Simulation summary

[r2SCAN shifted to the HSE06 gap] rubidium calcium fluoride (Rb3Ca2F7) [I4/mmm, No. 139]: refractive index at 589 nm (across c) = 1.43, refractive index at 589 nm (along c) = 1.44
[r2SCAN+rVV10] Hg2PBr [Pmma]: electron mass (along b) = 0.090 m_e, electron mass (along c) = 0.36 m_e, electron mass (along a) = 0.36 m_e
[r2SCAN meta-GGA] lanthanum yttrium scandium oxide (La3YSc4O12) [Pm, No. 6]: shear modulus = 85.7 GPa, Young's modulus = 220 GPa, Poisson ratio = 0.28, density = 5.57 g/cm³, hydrostatic bulk modulus = 169 GPa, universal anisotropy index = 0.05
[r2SCAN meta-GGA] calcium tin oxide (Ca9Sn3O2) [P-3m1, No. 164], (0001) face, outermost layer Ca3Sn, subsurface O, Ca3Sn and O: tensile surface stress averaged over directions = 0.6 N/m